DFT results

In3TaO7 [C222_1] by HSE06 hybrid DFT => volume of the conventional unit cell 548.2 Å³, number of atoms in the cell 44, volume per atom 12.46 Å³
Ru2IrO7 [Cc] by r2SCAN+rVV10 => volume of the unit cell 416.8 Å³, number of atoms in the cell 40
zincblende AlP [F-43m] by GFN1-xTB (tight binding) => volume of the conventional unit cell (8 atoms) 171.9 Å³
Y12Co5Al [Immm] by r2SCAN meta-GGA => conventional cell volume (36 atoms) 887.8 Å³
La3Pb7 [Cmmm] by r2SCAN meta-GGA => unit cell volume 617.0 Å³, number of atoms in the cell 20, volume per atom 30.85 Å³
Mo5B2Si [I4/mcm] by GGA-PBEsol => unit-cell volume (Z = 4) 396.4 Å³
Lu2Zn2O5 [I-42d] by r2SCAN meta-GGA => conventional cell volume (Z = 16) 1889 Å³
NiAg2Al3 [P4/mmm] by GGA-PBEsol => volume of the unit cell 87.58 Å³, number of formula units Z 1
RuRhAgAl [F-43m] by SevenNet-0 (machine-learned potential) => volume of the conventional unit cell 240.8 Å³, number of formula units Z 4
hexagonal LaCl3 [P6_3/m] by PET-OMat-S (machine-learned potential) => cell volume (8 atoms) 218.4 Å³, volume per atom 27.30 Å³
InGaAlAs3 [P3m1] by GGA-PBEsol => unit cell volume 147.0 Å³, number of atoms in the cell 6
KIrMnAs2 [I-4m2] by GGA-PBEsol => cell volume (10 atoms) 204.8 Å³, volume per atom 20.48 Å³
CoNiPd4Si3 [Amm2] by GGA-PBEsol => unit cell volume (18 atoms) 233.3 Å³, volume per atom 12.96 Å³
KScTe2 [R-3m] by GGA-PBEsol => unit cell volume (hexagonal axes) 375.6 Å³, number of atoms in the cell 12, volume per atom 31.30 Å³
PbZrP2O8 [C2/m] by GGA-PBEsol => cell volume (24 atoms) 339.9 Å³, volume per atom 14.16 Å³
CoPS3 [C2/m] by rev-vdW-DF2 => cell volume V 348.8 Å³, number of atoms in the cell 20
K3NaTe2O6 [P-3] by r2SCAN meta-GGA => cell volume V (12 atoms) 219.5 Å³
C6H18Si2S [C2/c] by PET-MAD-S 1.6+D3(BJ) (machine-learned potential) => cell volume 1072 Å³, number of atoms in the cell 108
MgCdTi2O6 [R3] by GGA-PBEsol => unit cell volume (hexagonal axes) 324.0 Å³, number of formula units Z 3, volume per atom 10.80 Å³
PtPd2Cu [P4/mmm] by EAM (force field) => cell volume 55.49 Å³, number of formula units Z 1, volume per atom 13.87 Å³
Pb2CdCl6 [P-31m] by r2SCAN+rVV10 => unit cell volume 260.1 Å³, number of formula units Z 1
SnGe3 [P-4m2] by PET-MAD-S 1.6 (machine-learned potential) => volume of the unit cell 104.0 Å³, number of formula units Z 1
CdIn2SnP4 [I-42m] by r2SCAN meta-GGA => conventional cell volume (16 atoms) 409.8 Å³, volume per atom 25.61 Å³
Ni3Cu3Si2 [Pmm2] by DFT-LDA => unit-cell volume 85.05 Å³, number of formula units Z 1
hexagonal YSi2 by SOGGA => unit-cell volume (Z = 1) 55.10 Å³, volume per atom 18.37 Å³
C8H7BrO2 [P-1] by HSE06+D3 => unit-cell volume 389.7 Å³, number of atoms in the cell 36
HfW [R-3m] by GGA-PBEsol => unit cell volume (hexagonal axes) 109.2 Å³, number of formula units Z 3, volume per atom 18.20 Å³
Sc2S2Te [Immm] by GGA-PBEsol => conventional cell volume 241.7 Å³, number of atoms in the cell 10
YZrAsS5 [P2_1] by r2SCAN+rVV10 => conventional cell volume (32 atoms) 658.2 Å³, volume per atom 20.57 Å³
Ni4AgZn5 [P4/mmm] by PET-OMat-S (machine-learned potential) => unit cell volume (10 atoms) 128.4 Å³
antiperovskite Ce3AlC by r2SCAN meta-GGA => conventional cell volume (Z = 1) 123.9 Å³
FeCoAs4 [P2/m] by r2SCAN meta-GGA => unit cell volume 91.86 Å³, number of formula units Z 1